Simulation summary

compound & space group & case & functional & remark & result \\
\hline
GaAu$_3$Pd$_4$ & I4/mmm, #139 & - & r²SCAN & - & Pd 4d PDOS at E$_F$ (states/eV/Pd atom) 0.12; Au 5d PDOS at E$_F$ (states/eV/Au atom) 0.062; Ga 4s PDOS at E$_F$ (states/eV/Ga atom) 0.072; Ga 4p PDOS at E$_F$ (states/eV/Ga atom) 0.19 \\
La2Ni4Al5 & Fmmm & - & r²SCAN & - & average QTAIM charge of La 1.41 e; average QTAIM charge of Ni -1.96 e; average QTAIM charge of Al 1.00 e \\
Al$_2$Pt$_6$Ca$_3$ & Im$\bar{3}$m, #229 & - & r²SCAN & - & atomic volume 19 Å^3/atom \\
ZnRhSb & F$\bar{4}$3m, #216 & - & PBEsol & without LO-TO splitting & highest-frequency Γ mode without LO–TO splitting 193 cm⁻¹ \\
PtCuLa$_4$Ba$_2$O$_{10}$ & Cmmm, #65 & - & HSE06 & - & heat of formation -2.7 eV per atom \\
Ni$_2$YSrP$_2$ & P$\bar{3}$m1, #164 & - & r²SCAN & - & V$_{zz}$(Sr) -5.43 ×10²¹ V/m²; Sr quadrupolar asymmetry parameter η$_Q$ 0.00; magnitude of C$_Q$(Sr) 40.0 MHz; highest-frequency Sr NQR line 6.67 MHz; V$_{zz}$(Y) -1.98 ×10²¹ V/m²; Y quadrupolar asymmetry parameter η$_Q$ 0.00 \\
Ti2FeNiIr2In2 & P-4m2 & - & r²SCAN & - & Ti 3d PDOS at E$_F$ (states/eV/Ti atom) 0.48; Fe 3d PDOS at E$_F$ (states/eV/Fe atom) 0.65; Ni 3d PDOS at E$_F$ (states/eV/Ni atom) 0.79; Ir 5d PDOS at E$_F$ (states/eV/Ir atom) 0.40; In 5s PDOS at E$_F$ (states/eV/In atom) 0.026; In 5p PDOS at E$_F$ (states/eV/In atom) 0.22 \\
La(0001) [P6$_3$/mmc] contact on InGaO$_3$(0001) [P6$_3$/mmc] & - & - & r2SCAN+rVV10 with HSE06 band edges & this method failed a lab check: a barrier's change between two metals on one substrate & n-type barrier height -0.49 eV; p-type barrier height 3.79 eV \\
Sn$_2$Tl$_2$S$_3$ & C2/m, #12 & - & r²SCAN & - & average distance from Sn to its 5 nearest neighbors 2.835 Å \\
Ta7Mo & Cmmm & - & r²SCAN & - & interband ε$_2$ at 0.5 eV 81; interband ε$_2$ at 0.75 eV 28; interband ε$_2$ at 1 eV 15; interband ε$_2$ at 1.25 eV 11; interband ε$_2$ at 1.5 eV 10; interband ε$_2$ at 2 eV 12 \\
KGaPbS4 & I-4 & - & PBEsol & - & m$_e$* 0.63 m_e \\
MnLa$_6$Sb$_2$ & P$\bar{6}$2m, #189 & - & r2SCAN+rVV10 & - & single-crystal elastic constant C11 69.6 GPa; single-crystal elastic constant C12 26.3 GPa; single-crystal elastic constant C13 31.0 GPa; single-crystal elastic constant C33 64.5 GPa; single-crystal elastic constant C44 27.9 GPa \\
amorphous Sb28Se52S20 & - & - & r2SCAN+rVV10 & - & density ρ 4.663 g/cm³; mean nearest-neighbour bond distance 2.546 Å \\
Sr2PbO4-type SnCd$_2$O$_4$ & - & (010) surface, against: CdS & HSE06, as a correction to r2SCAN+rVV10 & - & surface ionization potential from the HSE06 hybrid functional 6.90 eV; surface EA (HSE06) 4.80 eV \\
AgMg$_3$Ba$_4$ & P4/mmm, #123 & - & r²SCAN & - & calculated VBM–CBM gap 0.0 eV \\
Ga$_3$LaSr & Cmcm, #63 & - & r²SCAN & - & K$_0$ 48 GPa \\
2H-GdI$_2$ & - & - & HSE06 & - & calculated E$_g$^dir 1.68 eV; calculated band gap with SOC 0.89 eV \\
MgAgCl$_4$ & P2$_1$/c, #14 & - & r2SCAN+rVV10 & - & Curie-Weiss temperature θ$_{CW}$ -14 K \\
MgLa$_2$H$_8$ & Immm, #71 & - & r2SCAN shifted to the HSE06 gap & - & calculated absorption edge offset above E$_g$ 1.07 eV; direct absorption onset at α = 10 μm⁻¹ 3.26 eV; 589 nm absorption coefficient due to k-conserving transitions 0.00 per μm; ideal solar conversion efficiency of a 0.5 micron thick PV cell without phonon-assisted absorption 1.7 % \\
ZnRhRuTi & P4mm, #99 & - & r²SCAN & - & V$_{zz}$(Zn) -0.42 ×10²¹ V/m²; Zn quadrupolar asymmetry parameter η$_Q$ 0.00; magnitude of C$_Q$(Zn) 1.23 MHz; highest-frequency Zn NQR line 0.370 MHz \\
zircon-type HoAsO$_4$ & - & oxygen vacancy & r2SCAN with HSE06 band edges & further charges may be stable; 4f levels left out & (+2/0) thermodynamic transition level above the valence band edge 2.08 eV; (+2/0) thermodynamic transition level below the conduction band edge 3.99 eV \\
ZnMgO$_2$ & P3m1, #156 & - & r²SCAN & signs depend on the cell's orientation & d$_{15}$ -52.0 pC/N; d$_{22}$ 24.0 pC/N; d$_{31}$ -4.1 pC/N; d$_{33}$ 2.4 pC/N \\
BaCuInP2 & C2/m & - & r2SCAN shifted to the HSE06 gap & - & n$_∞$ 3.32; optical dielectric constant 11.0; refractive index at a wavelength of 589 nm 4.13; Δn (long-wavelength limit) 0.224; double refraction for 589 nm light 0.944; direct absorption onset at α = 1 μm⁻¹ 1.09 eV \\
Be2SiO4 & R-3 & electrons & HSE06 + SOC & - & Seebeck coefficient at 300 K and a carrier concentration of 1e+18 cm⁻³ -406 uV/K; Seebeck coefficient at 300 K and a carrier concentration of 1e+19 cm⁻³ -214 uV/K; Seebeck coefficient at 300 K and a carrier concentration of 1e+20 cm⁻³ -69 uV/K \\
V$_4$FeNiO$_{12}$ & C2, #5 & - & r2SCAN+U and HSE06 & - & single-crystal elastic constant C44 23.3 GPa; single-crystal elastic constant C55 34.0 GPa; single-crystal elastic constant C66 22.9 GPa; single-crystal elastic constant C15 -1.3 GPa; single-crystal elastic constant C25 -7.4 GPa; single-crystal elastic constant C35 -0.7 GPa \\
BaAu2SnO2Se2 & C2 & - & BEEF-vdW & - & hole effective mass (harmonic mean over directions) 0.980 m_e \\
Al$_5$GaAs$_6$ & P$\bar{4}$m2, #115 & - & RS-DDH & - & calculated largest energy gap near the Fermi level 2.051 eV; calculated energy gap between occupied and unoccupied states 2.051 eV \\
Ga$_2$Au$_3$Ca$_3$ & Cmcm, #63 & - & r²SCAN & - & lightness (L*) 83; a* coordinate in CIELAB color space -1; b* 6; chroma (C*$_{ab}$) 6 \\
CaCu2Al5 & Immm & - & r²SCAN & - & occupation n_3d per Cu atom 9.7; copper 3d band centre (filled states only, Fermi level at zero) -4.23 eV; occupation n_3p per Al atom 2.4; aluminum 3p band centre (filled states only, Fermi level at zero) -3.68 eV \\
Zn$_3$Pt$_2$Zr & P6/mmm, #191 & - & r²SCAN & - & K$_0$ 167 GPa \\
C$_{15}$H$_{14}$N$_2$ & Fdd2, #43 & - & r2SCAN+rVV10 & - & DOS effective mass m$_d$* of the conduction band 13 m_e; 300 K effective density of conduction-band states N$_C$ 1.1e+21 per cm³; spacing of the two lowest CBs 0.00 eV; hole mass 7.1 m_e; density-of-states mass m$_d$* for holes 7.0 m_e; effective density of states at the valence band edge at 300 K 4.7e+20 per cm³ \\
Zn$_8$Cu$_5$Mn & C2, #5 & - & r²SCAN & - & Mn 3d PDOS at E$_F$ (states/eV/Mn atom) 0.52; Cu 3d PDOS at E$_F$ (states/eV/Cu atom) 0.062; Zn 3d PDOS at E$_F$ (states/eV/Zn atom) 0.005 \\